Formula & Space group & Case & Functional & Electronic specific heat coefficient C$_{el}$/T [mJ/(mol K²)] \\
\hline
orthorhombic Ni$_{5}$Ag & Cmmm, No. 65 & - & PBEsol+DMFT & 136.92 \\
monoclinic VSi$_{2}$C$_{3}$ & Cm, No. 8 & - & PBEsol+DMFT & 13.020 \\
Mn3Ir & P63/mmc & - & PBEsol+DMFT & 18.620 \\
orthorhombic NiAu$_{5}$Pd$_{2}$ & C222, No. 21 & - & PBEsol+DMFT & 12.280 \\
tetragonal Hf$_{4}$ZrCo$_{5}$ & P4/mmm, No. 123 & - & PBEsol+DMFT & 41.70 \\
hexagonal Sc$_{3}$Ni$_{2}$Ag$_{3}$ & P-62m, No. 189 & - & PBEsol+DMFT & 17.008 \\
hexagonal MnCo$_{3}$ & P6$_{3}$/mmc, No. 194 & +1% (0001) biaxial strain & PBEsol+DMFT & 35.372 \\
RuPtGe2Si2 & R-3m & - & PBEsol+DMFT & 6.348 \\